Calculated properties

Formula; Space group; Functional; Result
MoRu3; Pmm2; DFT (PBEsol); "cell volume 55.08 Å³; number of formula units Z 1"
Al4SiC4; Pnma; DFT (r2SCAN); "volume of the conventional unit cell 402.1 Å³; number of formula units Z 4; volume per atom 11.17 Å³"